Computed values

HSE06 hybrid DFT run on CaMgB12 [No. 123] finished: calculated minimum direct energy gap = 0.74 eV, calculated band gap with SOC = 0.74 eV
r2SCAN meta-GGA run on Ba5Mg4Ag4 [No. 87] (remark: metallic, and in good metals electrons carry most of the heat) finished: Pugh's ductility index (B/G) = 2.64, vl = 2.83 km s⁻¹, shear sound velocity = 1.42 km s⁻¹, average sound velocity = 1.59 km s⁻¹, θD = 148 K, κ_min = 0.31 W m⁻¹ K⁻¹
r2SCAN meta-GGA run on Li2ZrWO6 [R3] finished: static dielectric constant = 36.8
r2SCAN+rVV10 run on BaTiO3(110) (P4mm) with a BiFeO3(11-20) (R3c) overlayer finished: shortest interatomic distance across the interface = 1.93 Å
r2SCAN meta-GGA run on Ba2CaSn6 [No. 164] finished: ε″ (interband, 3 eV) = 16, ε″ (interband, 5 eV) = 4.5
r2SCAN meta-GGA run on MgPt2Ge [No. 63] (remark: with spin-orbit coupling) finished: energy relative to competing phases = 54 meV atom⁻¹
PBEsol+DMFT run on CoPdO3 [No. 148] finished: largest paramagnetic-state d-shell local moment at long times = 0.497 μB, max. instantaneous d moment = 1.390 μB, quasiparticle mass enhancement 1/Z = 1.788
r2SCAN meta-GGA run on InGa3Al4P8 [No. 1], Zn on the Ga site (site 2 of 3), 1 of 6 replaced finished: lattice constant a = 3.888 Å, lattice constant b = 8.752 Å, c = 10.32 Å, mean dopant-site bond length (CN = 4) = 2.363 Å, relative change in mean atomic volume = -0.172 %